Formula; Symmetry; Functional; r2SCAN resistivity of a square wire of width 8 nm at room temperature [μΩ·cm]
ScZrN2; R-3m; DFT (r2SCAN); 26.3
orthorhombic HfAl6; Cmmm; DFT (r2SCAN); 21.6
tetragonal LaIrP; I4_1md; DFT (r2SCAN); 113.9
ThBiSb; I4/mmm; DFT (r2SCAN); 41.9
tetragonal Th2SnON; I-4m2; DFT (r2SCAN); 34.4
Ti5Al2C3 MAX phase; -; DFT (r2SCAN); 20.6
hexagonal ThBeSi; P-6m2; DFT (r2SCAN); 45.8
Zr2SnB2; P-6m2; DFT (r2SCAN); 24.0